Simulation summary

Sm2YMn4Sn4 (space group Immm); PBEsol+SOC (remark: another spin order may be lower); total spin moment per formula unit 24.91 μB
CaCu5-type LaNi5; PBEsol; total spin moment per formula unit 1.28 μB
NaYCo2F8 (space group Cmmm); r²SCAN+U; total spin moment per formula unit 0.00 μB
Cu2HgSiO4 (space group P-3m1); RPBE (remark: doubtful: the run may have ended in a false, metastable or unconverged electronic or spin state); total spin moment per formula unit 0.00 μB
Tl2Hf7N6 (space group P-3m1); r²SCAN; total spin moment per formula unit 0.00 μB
Mn3CoRh2As3 (space group Amm2); r²SCAN; total spin moment per formula unit 10.39 μB
gamma-NaFeO2; r²SCAN+U; total spin moment per formula unit 0.00 μB
Sc4HfTiCo6 (space group I4/mmm); vdW-DF2 (remark: another spin order may be lower); total spin moment per formula unit 2.54 μB